compound  symmetry  method  result
Bi1 Co6 Y12  Im-3, #204  r2SCAN + SOC  orbital contribution to the Y magnetic moment with spins oriented along the a axis -0.003 μB; orbital contribution to the Co magnetic moment with spins oriented along the a axis 0.043 μB
As1 Co2 La1 N1  Cmcm, #63  r2SCAN + SOC  orbital contribution to the Co magnetic moment with spins oriented along the c axis 0.085 μB; orbital contribution to the Co magnetic moment with spins oriented along the a axis 0.082 μB
Al1 Cr1 Ir1 Ti1  F-43m, #216  r2SCAN + SOC  orbital magnetic moment of iridium with spins along [110] 0.011 μB
Cu1 S2 V1  P6_3/mmc, #194  r2SCAN + SOC  orbital contribution to the V magnetic moment with spins oriented along the c axis -0.007 μB; orbital contribution to the V magnetic moment with spins oriented along the a axis -0.011 μB
Co1 Cr1 V4  P4/mmm, #123  r2SCAN + SOC  orbital contribution to the Co magnetic moment with spins oriented along the c axis 0.043 μB; orbital contribution to the Cr magnetic moment with spins oriented along the a axis -0.006 μB; orbital contribution to the Co magnetic moment with spins oriented along the a axis 0.044 μB
Al1 Fe2 Si1  Pm-3m, #221  r2SCAN + SOC  orbital contribution to the Fe magnetic moment with spins oriented along the a axis 0.014 μB
LaCrB4  Pbam  r2SCAN + SOC  orbital contribution to the Cr magnetic moment with spins oriented along the a axis -0.022 μB; orbital magnetic moment of chromium with spins along the b axis -0.022 μB
Co2 Nb2 Pd1  P4/mbm, #127  r2SCAN + SOC  orbital contribution to the Co magnetic moment with spins oriented along the a axis 0.029 μB
Mn1 O12 V5  C2, #5  r2SCAN + SOC  orbital moment per Mn atom for M ∥ [−0.43 0 1] -0.003 μB; orbital magnetic moment of manganese with spins along the b axis -0.003 μB
Co3 In2 V1  P4/mmm, #123  r2SCAN + SOC  orbital contribution to the V magnetic moment with spins oriented along the c axis -0.001 μB; orbital contribution to the V magnetic moment with spins oriented along the a axis -0.003 μB
Co1 Mn1  Pm-3m, #221  r2SCAN + SOC  orbital contribution to the Mn magnetic moment with spins oriented along the a axis 0.009 μB; orbital contribution to the Co magnetic moment with spins oriented along the a axis 0.023 μB
Co1 Sc2 Zn1  Fm-3m, #225  r2SCAN + SOC  orbital contribution to the Sc magnetic moment with spins oriented along the a axis -0.004 μB; orbital contribution to the Co magnetic moment with spins oriented along the a axis 0.052 μB
Ni9CuGa2  P4/mmm  r2SCAN + SOC  orbital contribution to the Cu magnetic moment with spins oriented along the c axis 0.008 μB; orbital contribution to the Cu magnetic moment with spins oriented along the a axis 0.005 μB
Fe4 Hf1 Zn1  F-43m, #216  r2SCAN + SOC  orbital contribution to the Hf magnetic moment with spins oriented along the a axis -0.043 μB; orbital contribution to the Fe magnetic moment with spins oriented along the a axis 0.050 μB
Cr1 Hf2 Ir1  P4/mmm, #123  r2SCAN + SOC  orbital contribution to the Cr magnetic moment with spins oriented along the c axis -0.038 μB; orbital contribution to the Cr magnetic moment with spins oriented along the a axis -0.046 μB; orbital contribution to the Ir magnetic moment with spins oriented along the a axis 0.011 μB
TaMnP  Pnma  r2SCAN + SOC  orbital contribution to the Ta magnetic moment with spins oriented along the c axis 0.004 μB; orbital contribution to the Mn magnetic moment with spins oriented along the c axis 0.067 μB; orbital magnetic moment of manganese with spins along the b axis 0.079 μB